1. Yb3SbBr3 (Pm-3m): r2SCAN+rVV10 electric field gradient Vzz at Sb 0.00 ×10²¹ V/m², electric field gradient Vzz at Br -12.2 ×10²¹ V/m², EFG asymmetry (Br) 0.00, magnitude of the Br quadrupole coupling constant 90.9 MHz, max. NQR freq. (Br) 45.4 MHz
2. Rb2KBiBr6 (P21/c): r2SCAN+rVV10 electric field gradient Vzz at Rb -1.84 ×10²¹ V/m², EFG asymmetry (Rb) 0.58, magnitude of the Rb quadrupole coupling constant 5.94 MHz, max. NQR freq. (Rb) 3.13 MHz, electric field gradient Vzz at K 0.62 ×10²¹ V/m², EFG asymmetry (K) 0.24
3. BaInGaF6 (P3m1): r2SCAN meta-GGA electric field gradient Vzz at Ba -0.32 ×10²¹ V/m², EFG asymmetry (Ba) 0.00, magnitude of the Ba quadrupole coupling constant 1.81 MHz, max. NQR freq. (Ba) 0.905 MHz, electric field gradient Vzz at In -1.29 ×10²¹ V/m², EFG asymmetry (In) 0.00
4. Ca2VO4 (I-42d): r2SCAN+U electric field gradient Vzz at Ca -3.08 ×10²¹ V/m², EFG asymmetry (Ca) 0.12, magnitude of the Ca quadrupole coupling constant 3.04 MHz, max. NQR freq. (Ca) 0.651 MHz, electric field gradient Vzz at V 0.31 ×10²¹ V/m², EFG asymmetry (V) 0.00
5. BaMg2MnTe4 (Cmcm): r2SCAN+rVV10 electric field gradient Vzz at Ba -3.11 ×10²¹ V/m², EFG asymmetry (Ba) 0.29, magnitude of the Ba quadrupole coupling constant 17.8 MHz, max. NQR freq. (Ba) 9.01 MHz, electric field gradient Vzz at Mg 0.39 ×10²¹ V/m², EFG asymmetry (Mg) 0.41
6. SrCdGeCl6 (P42nm): r2SCAN+rVV10 electric field gradient Vzz at Ge -1.05 ×10²¹ V/m², EFG asymmetry (Ge) 0.37, magnitude of the Ge quadrupole coupling constant 4.96 MHz, max. NQR freq. (Ge) 0.817 MHz
7. Y2TiPt4Si3 (P-4m2): r2SCAN meta-GGA electric field gradient Vzz at Y -4.00 ×10²¹ V/m², EFG asymmetry (Y) 0.81, electric field gradient Vzz at Ti 0.12 ×10²¹ V/m², EFG asymmetry (Ti) 0.00, magnitude of the Ti quadrupole coupling constant 0.689 MHz, max. NQR freq. (Ti) 0.148 MHz
8. CuRh2Se4 (Fd-3m): r2SCAN meta-GGA electric field gradient Vzz at Cu 0.00 ×10²¹ V/m², electric field gradient Vzz at Rh -4.07 ×10²¹ V/m², EFG asymmetry (Rh) 0.00, electric field gradient Vzz at Se -0.30 ×10²¹ V/m², EFG asymmetry (Se) 0.00
9. BaAu2In (P63/mmc): r2SCAN meta-GGA electric field gradient Vzz at Ba -9.15 ×10²¹ V/m², EFG asymmetry (Ba) 0.00, magnitude of the Ba quadrupole coupling constant 52.2 MHz, max. NQR freq. (Ba) 26.1 MHz, electric field gradient Vzz at In 12.6 ×10²¹ V/m², EFG asymmetry (In) 0.00
10. Ti2MnNiPd2Al2 (P-4m2): r2SCAN meta-GGA electric field gradient Vzz at Ti -0.81 ×10²¹ V/m², EFG asymmetry (Ti) 0.72, magnitude of the Ti quadrupole coupling constant 4.85 MHz, max. NQR freq. (Ti) 0.983 MHz, electric field gradient Vzz at Mn -0.21 ×10²¹ V/m², EFG asymmetry (Mn) 0.00
11. La4PdGa3 (Pmm2): r2SCAN meta-GGA electric field gradient Vzz at Pd -11.8 ×10²¹ V/m², EFG asymmetry (Pd) 0.48, magnitude of the Pd quadrupole coupling constant 189 MHz, max. NQR freq. (Pd) 54.4 MHz
12. CaB2S4 (R-3): r2SCAN meta-GGA electric field gradient Vzz at B 2.53 ×10²¹ V/m², EFG asymmetry (B) 0.22, magnitude of the B quadrupole coupling constant 2.48 MHz, max. NQR freq. (B) 1.25 MHz
13. LiCdZnF6 (P42nm): r2SCAN meta-GGA electric field gradient Vzz at Zn 3.72 ×10²¹ V/m², EFG asymmetry (Zn) 0.08, magnitude of the Zn quadrupole coupling constant 11.0 MHz, max. NQR freq. (Zn) 3.29 MHz
14. BiInS2 (R-3m): r2SCAN+rVV10 electric field gradient Vzz at Bi 67.6 ×10²¹ V/m², EFG asymmetry (Bi) 0.00, magnitude of the Bi quadrupole coupling constant 690 MHz, max. NQR freq. (Bi) 115 MHz, electric field gradient Vzz at In -0.21 ×10²¹ V/m², EFG asymmetry (In) 0.00
15. ScCu2Zn2 (I4/mmm): r2SCAN meta-GGA electric field gradient Vzz at Sc 3.56 ×10²¹ V/m², EFG asymmetry (Sc) 0.00, magnitude of the Sc quadrupole coupling constant 18.9 MHz, max. NQR freq. (Sc) 4.05 MHz, electric field gradient Vzz at Cu -3.88 ×10²¹ V/m², EFG asymmetry (Cu) 0.00
16. Ni(IO3)2·4H2O (P21/c): r2SCAN+rVV10 electric field gradient Vzz at Ni -3.47 ×10²¹ V/m², EFG asymmetry (Ni) 0.78, magnitude of the Ni quadrupole coupling constant 13.6 MHz, max. NQR freq. (Ni) 7.46 MHz, electric field gradient Vzz at I -55.1 ×10²¹ V/m², EFG asymmetry (I) 0.10
17. Y2Pt4Al3Ge (P-4m2): r2SCAN meta-GGA electric field gradient Vzz at Y 5.77 ×10²¹ V/m², EFG asymmetry (Y) 0.40, electric field gradient Vzz at Ge -1.24 ×10²¹ V/m², EFG asymmetry (Ge) 0.00, magnitude of the Ge quadrupole coupling constant 5.86 MHz, max. NQR freq. (Ge) 0.977 MHz
18. MnInCl2F (P4/mmm): r2SCAN+U electric field gradient Vzz at Mn -7.00 ×10²¹ V/m², EFG asymmetry (Mn) 0.00, magnitude of the Mn quadrupole coupling constant 55.9 MHz, max. NQR freq. (Mn) 16.8 MHz, electric field gradient Vzz at In -0.52 ×10²¹ V/m², EFG asymmetry (In) 0.00
19. HfMn2 (R-3m): r2SCAN meta-GGA electric field gradient Vzz at Hf -6.29 ×10²¹ V/m², EFG asymmetry (Hf) 0.00, magnitude of the Hf quadrupole coupling constant 513 MHz, max. NQR freq. (Hf) 110 MHz
20. RhPt12In3 (P4/mmm): r2SCAN meta-GGA electric field gradient Vzz at Rh 1.08 ×10²¹ V/m², EFG asymmetry (Rh) 0.00
21. ThI3Cl (C2/m): r2SCAN+rVV10 electric field gradient Vzz at Th -14.4 ×10²¹ V/m², EFG asymmetry (Th) 0.27, magnitude of the Th quadrupole coupling constant 1082 MHz, max. NQR freq. (Th) 320 MHz, electric field gradient Vzz at Cl 4.83 ×10²¹ V/m², EFG asymmetry (Cl) 0.95
22. LaAgIn3 (I4mm): r2SCAN meta-GGA electric field gradient Vzz at La 6.06 ×10²¹ V/m², EFG asymmetry (La) 0.00, magnitude of the La quadrupole coupling constant 30.2 MHz, max. NQR freq. (La) 6.47 MHz, electric field gradient Vzz at Ag -2.51 ×10²¹ V/m², EFG asymmetry (Ag) 0.00
23. Ca4Mg3In (R-3m): r2SCAN meta-GGA electric field gradient Vzz at In 0.87 ×10²¹ V/m², EFG asymmetry (In) 0.00, magnitude of the In quadrupole coupling constant 16.2 MHz, max. NQR freq. (In) 2.70 MHz
24. Zr4Nb2In3C3 (C2/c): r2SCAN meta-GGA electric field gradient Vzz at Nb 5.52 ×10²¹ V/m², EFG asymmetry (Nb) 0.24, magnitude of the Nb quadrupole coupling constant 42.7 MHz, max. NQR freq. (Nb) 7.09 MHz
25. Y2ScHfN4 (P2/m): r2SCAN meta-GGA electric field gradient Vzz at Sc 0.69 ×10²¹ V/m², EFG asymmetry (Sc) 0.07, magnitude of the Sc quadrupole coupling constant 3.69 MHz, max. NQR freq. (Sc) 0.789 MHz, electric field gradient Vzz at Hf 4.56 ×10²¹ V/m², EFG asymmetry (Hf) 0.85
26. cubic MoF6: r2SCAN+rVV10 electric field gradient Vzz at Mo 0.00 ×10²¹ V/m², electric field gradient Vzz at F 3.70 ×10²¹ V/m², EFG asymmetry (F) 0.00
27. RbAgH2Cl4 (I222): r2SCAN+rVV10 electric field gradient Vzz at H 0.53 ×10²¹ V/m², EFG asymmetry (H) 0.00, magnitude of the H quadrupole coupling constant 0.037 MHz, max. NQR freq. (H) 0.028 MHz, electric field gradient Vzz at Cl 11.5 ×10²¹ V/m², EFG asymmetry (Cl) 0.59
28. Ni2PdSb6 (P-31m): r2SCAN meta-GGA electric field gradient Vzz at Ni 0.24 ×10²¹ V/m², EFG asymmetry (Ni) 0.00, magnitude of the Ni quadrupole coupling constant 0.928 MHz, max. NQR freq. (Ni) 0.464 MHz, electric field gradient Vzz at Pd -3.37 ×10²¹ V/m², EFG asymmetry (Pd) 0.00
29. MoNi6Sb (Pmm2): r2SCAN meta-GGA electric field gradient Vzz at Mo 3.60 ×10²¹ V/m², EFG asymmetry (Mo) 0.02, magnitude of the Mo quadrupole coupling constant 1.92 MHz, max. NQR freq. (Mo) 0.574 MHz, electric field gradient Vzz at Sb -1.36 ×10²¹ V/m², EFG asymmetry (Sb) 0.28
30. Sc2TiNi3 (Immm): r2SCAN meta-GGA electric field gradient Vzz at Sc 1.32 ×10²¹ V/m², EFG asymmetry (Sc) 0.61, magnitude of the Sc quadrupole coupling constant 7.05 MHz, max. NQR freq. (Sc) 1.45 MHz, electric field gradient Vzz at Ti -2.35 ×10²¹ V/m², EFG asymmetry (Ti) 0.52
31. Sr2NiPd4Sb3 (P-4m2): r2SCAN meta-GGA electric field gradient Vzz at Ni 8.67 ×10²¹ V/m², EFG asymmetry (Ni) 0.22, magnitude of the Ni quadrupole coupling constant 34.0 MHz, max. NQR freq. (Ni) 17.1 MHz
32. NiFe2(PO4)2 (P21/c): r2SCAN+U electric field gradient Vzz at Ni 1.38 ×10²¹ V/m², EFG asymmetry (Ni) 0.45, magnitude of the Ni quadrupole coupling constant 5.40 MHz, max. NQR freq. (Ni) 2.79 MHz, electric field gradient Vzz at Fe 16.9 ×10²¹ V/m², EFG asymmetry (Fe) 0.38